[r²SCAN+rVV10 and r²SCAN] strontium bismuth tantalum oxide (Cmc2_1, no. 36): 44 component of the elastic stiffness tensor in Voigt notation = 88.1 GPa, 55 component of the elastic stiffness tensor in Voigt notation = 17.6 GPa, 66 component of the elastic stiffness tensor in Voigt notation = 6.4 GPa
[r²SCAN] PdIr2Cr (R-3m, no. 166): B0 = 253 GPa
[r²SCAN] DyS2 (P4/nmm): B0 = 100 GPa
[r²SCAN with HSE06 band edges] LiSi2N3 (Cmc2_1, no. 36), Va_Li defect, at the defect's most favorable μ limit (remark: further charges may be stable): E_f(q = 0, EF = E_VBM) = 2.42 eV, E_f(q = -1, EF = E_VBM) = 3.74 eV
[HSE06 with spin–orbit coupling] InAlP (In fraction 0.75)/InGaAs (In fraction 0.0625) on GaAs(001): conduction-band offset (In0.0625Ga0.9375As minus In0.75Al0.25P) = -0.278 eV, valence-band offset (In0.75Al0.25P minus In0.0625Ga0.9375As) = -0.533 eV, calculated energy gap of In0.75Al0.25P = 2.002 eV, calculated energy gap of In0.0625Ga0.9375As = 1.191 eV
[r²SCAN] Sc5RhZn4 (P4/mmm): Vzz at the Rh nucleus = -2.26 ×10²¹ V/m², EFG asymmetry parameter η at the Rh site = 0.00
[Meep, on r²SCAN] InIr5Hf2B2 (P4/mbm, no. 127): image contrast of the mask's dense lines = 94.9 %, best focus (BF) difference between two pitches on the photomask = 5.3 nm
[r²SCAN+rVV10] RuO2(100)–Os(0001) interface: work of separation W_sep = 2.60 J/m2, work of adhesion Wad (at most 2γ_metal) = 2.60 J/m2, contact angle θ = 107 °, equilibrium interfacial distance d0 = 1.65 angstrom
[WC] SnSc2 (P6_3/mmc, no. 194): E_form = -0.64 eV/atom
[r²SCAN] Ir3Ru2La8 (C2/m, no. 12): 5d orbital population per La atom (occupied states) = 2.1, barycentre of the filled part of the La 5d band referenced to the Fermi energy = -2.10 eV, 4f orbital population per La atom (occupied states) = 0.2, barycentre of the filled part of the La 4f band referenced to the Fermi energy = -1.88 eV, 4d orbital population per Ru atom (occupied states) = 7.5, barycentre of the filled part of the Ru 4d band referenced to the Fermi energy = -1.77 eV
[r²SCAN] Ga4Rh2Ru (I4/mmm, no. 139): ρλ along the worst axis = 17.9 ×10⁻¹⁶ Ω m²
[r²SCAN] Zn4Pt2Ni (R-3m, no. 166): hyperbolic bandwidth = 0.00 eV, mean imaginary dielectric constant ε₂ due to interband transitions at wavelengths of 800 to 2500 nm = 38
[r²SCAN] Cu4PtLa2Ge3 (P-4m2, no. 115): C_abs/V of a small sphere in water (400–700 nm) = 20 μm²/μm³, C_abs/V of a small sphere in water (700–1350 nm) = 5.3 μm²/μm³
[GGA-PBEsol] CaZnGe (P63/mmc) (remark: doubtful): room-temperature resistivity = 67.7 μΩ-cm
[r²SCAN] Co8Mg3Y (R3m, no. 160): 4d orbital population per Y atom (occupied states) = 2.7, barycentre of the filled part of the Y 4d band referenced to the Fermi energy = -2.57 eV, 3d orbital population per Co atom (occupied states) = 7.8, barycentre of the filled part of the Co 3d band referenced to the Fermi energy = -2.63 eV
[r²SCAN] silver aluminium diselenide (P3m1, no. 156): energy above the convex hull = 96 meV per atom, E_coh = 3.52 eV/atom, theoretical density = 5.68 g/cm3; vs expt.: AgAlSe2 (chalcopyrite, I-42d): density = 5.07 g/cm³ (X-ray)
[r²SCAN] CuIr2Gd2 (Immm, no. 71): 3d orbital population per Cu atom (occupied states) = 9.7, barycentre of the filled part of the Cu 3d band referenced to the Fermi energy = -2.87 eV
[r²SCAN+D3(BJ)] ReV2S6 (Cm, no. 8): B0 = 59 GPa
[r²SCAN] Co2Fe15Nd2 (R-3m, no. 166): unscreened plasma frequency = 3.35 eV, RMS Fermi velocity = 3.07 ×10⁵ m/s, interconnect figure of merit ρλ = 17.8 ×10⁻¹⁶ Ω m², minimum plasma energy ħω_p = 3.32 eV, highest plasma frequency ωp in any direction = 3.41 eV, ρλ along the most favorable axis = 15.9 ×10⁻¹⁶ Ω m²
[r²SCAN] V3NbC2As2 (P3m1, no. 156): Vzz at the Nb nucleus = 2.71 ×10²¹ V/m², EFG asymmetry parameter η at the Nb site = 0.00, magnitude of the Nb quadrupole coupling constant = 21.0 MHz, highest zero-field quadrupole resonance frequency of the Nb nuclei = 3.49 MHz
[r²SCAN+rVV10] MgAu(110) on Y2O3(110): shortest film–substrate distance = 1.94 angstrom, interface dipole barrier = 1.94 eV
[r²SCAN] Ga16Ir7Sc6 (Fm-3m, no. 225): lightness in the CIE L*a*b* color space = 77, CIE 1976 a* coordinate = -5, CIELAB b* = 7, chroma C* = 9
[r²SCAN] GaLiGe2Se6 (Cc, no. 9): mean atomic volume = 27.1 Å3/atom
[r²SCAN+rVV10] PbSrCs2Br6 (P4/mmm, no. 123): closest Pb–Br contact distance = 2.95 angstrom, closest Sr–Br contact distance = 2.95 angstrom, closest Cs–Br contact distance = 4.15 angstrom
[r²SCAN with HSE06 band edges] Ca2Hf7O16 (R-3), O vacancy, site 6c at 0 0 0.43 (remark: further charges may be stable): zero-phonon line for hole capture in charge state 0 = 3.93 eV, Franck–Condon relaxation energy on hole trapping by the 0 charge state = 1.18 eV, average phonon energy for hole capture in charge state 0 = 49 meV, lower limit of the Huang-Rhys parameter for hole capture at q = 0 = 24.2, vertical emission energy for radiative hole capture by the 0 state = 2.75 eV
[r²SCAN+rVV10] monoclinic GaTe (C2/m): mean net atomic charge of Ga from Bader analysis = 0.49 e, mean net atomic charge of Te from Bader analysis = -0.49 e
[r²SCAN+rVV10 with HSE06 band edges] film of YRh2(110) on TiCoSb(110) (remark: this method failed a lab check: a barrier's change between two metals on one substrate): n-type Schottky barrier = 0.72 eV, p-type Schottky barrier = 0.68 eV
[optPBE-vdW] Nb3As (Pm-3n, no. 223): lowest zone-center optical phonon frequency (negative if imaginary) = 129.2 cm-1
[HSE] chalcopyrite SnMgAs2, temperature: 300: lattice thermal conductivity (LTC) along the highest-LTC direction, HSE06-BTE, 300 K = 14.54 W m-1 K-1, orientation-averaged phonon thermal conductivity at 300 K excluding phonon-isotope scattering (BTE with the HSE06 hybrid functional) = 14.23 W m-1 K-1, four-phonon scattering fraction for heat-carrying phonons at 300 K (BTE, HSE06) = 9.8 %, phonon MFP at 50% of cumulative κL at 300 K from the HSE06 Boltzmann transport equation = 296.7 nm, a-axis lattice thermal conductivity at 300 K (BTE, HSE06) = 13.66 W m-1 K-1, κ_lat along the b axis at 300 K from the phonon Boltzmann equation in HSE06 = 13.66 W m-1 K-1
[r²SCAN] Al5PdNi4 (P4/mmm, no. 123): unscreened free-electron (Drude) plasma energy = 6.90 eV, lowest bare plasma energy over all polarisations = 6.33 eV, energy of the lowest-lying plasmon = 17.92 eV, plasmonic quality factor −ε1/ε2 at 633 nm = 0.03, fraction of incident sunlight absorbed by an opaque specimen = 36 %, luminous transmittance of a 10 nm thick film = 47 %
[HSE] SmCrTeO6 (P-31c) (remark: 4f levels left out): calculated band-gap energy = 4.58 eV
[r²SCAN+U] SrMnO2I (Cmcm): closest Mn–O contact distance = 1.90 angstrom, closest Sr–O contact distance = 2.54 angstrom, closest Mn–I contact distance = 3.32 angstrom